With PET-MAD-S 1.6 (machine-learned potential), we obtain for tetragonal Hf<sub>2</sub>ZnIn (space group P4/mmm, tetragonal) a lowest optical phonon at the zone centre (negative if imaginary) of 83.26 cm⁻¹.
With r²SCAN, we obtain for trigonal WNbMo<sub>4</sub> (space group P-3m1, trigonal) a lattice constant a of 4.492 Å, a lattice constant c of 5.499 Å, a density of 11.41 g/cm³ and a mean distance to the nearest neighbour of 2.737 Å.
With GGA-PBEsol, we obtain for rhombohedral InGa<sub>6</sub>N<sub>3</sub>As<sub>4</sub> (space group R3m, rhombohedral) a volume of 18.2 Å³/atom.
With r²SCAN, we obtain for tetragonal ZnGaAl<sub>2</sub> (space group P4/mmm, tetragonal) a permittivity at 633 nm (ε1) of -58 and a permittivity at 633 nm (ε2) of 33.
With r2SCAN with HSE06 band edges, we obtain for an Ag vacancy in argyrodite-type Ag<sub>7</sub>TaS<sub>6</sub> (space group Pc, monoclinic) (2a site, fractional coordinates 0.62, 0.21, 0.8, growth limit where the defect forms most readily) a formation energy with Fermi level in mid gap of 0.24 eV.
Calculations on holes in orthorhombic ZrSnTe<sub>4</sub> (space group Cmc2<sub>1</sub>, orthorhombic) with HSE06 with spin–orbit coupling yield a highest power factor over relaxation time (300 K) of 2.6 ×10¹⁰ W/(m K² s), a highest power factor over relaxation time (600 K) of 6.9 ×10¹⁰ W/(m K² s) and a highest power factor over relaxation time (900 K) of 12 ×10¹⁰ W/(m K² s).
With r²SCAN, we obtain for cubic HfCoRuGa (space group F-43m, cubic) an electrons per atom (filled shells, Hf 5d) of 3.0, a band centre from the Fermi level (filled shells, Hf 5d) of -3.13 eV, an electrons per atom (filled shells, Co 3d) of 7.9, a band centre from the Fermi level (filled shells, Co 3d) of -1.97 eV, an electrons per atom (filled shells, Ru 4d) of 7.5 and a band centre from the Fermi level (filled shells, Ru 4d) of -2.71 eV.
Calculations on rhombohedral Ti<sub>2</sub>Fe<sub>3</sub>Ge<sub>2</sub> (space group R3m, rhombohedral) with r²SCAN yield an electrons per atom (filled shells, Ge 4p) of 3.2 and a band centre from the Fermi level (filled shells, Ge 4p) of -3.76 eV.
Calculations on monoclinic CdAl<sub>4</sub>O<sub>7</sub> (space group C2/c, monoclinic) with r²SCAN yield a highest phonon frequency of 989 cm-1, a highest longitudinal phonon frequency at gamma of 989 cm-1, a mean phonon frequency of 459 cm-1, a Debye temperature of the mean phonon frequency of 880 K, a widest phonon gap of 0 cm-1 and a zero point energy of 85.3 meV/atom.
Calculations on triclinic C<sub>14</sub>H<sub>6</sub>Br<sub>2</sub>O<sub>2</sub> (space group P-1, triclinic) with r2SCAN+rVV10 yield an electron density of states mass of 5.4 m_e, an effective density of conduction states at 300 K of 3.1e+20 per cm³, a distance to the next conduction band of 0.16 eV, a hole mass of 5.8 m_e, a hole density of states mass of 7.7 m_e and an effective density of valence states at 300 K of 5.3e+20 per cm³.
With r2SCAN+rVV10, we obtain for monoclinic CsAuS<sub>3</sub> (space group C2/c, monoclinic) (evaluated at temperature T = 300 K) a frequency below which heat is carried (50%) of 30 cm-1 and a frequency below which heat is carried (90%) of 103 cm-1.
With r²SCAN, we obtain for orthorhombic MgNi<sub>14</sub>Ir (space group Amm2, orthorhombic) a magnetisation of 0.65 T and a spin polarisation at Fermi level of -68 %.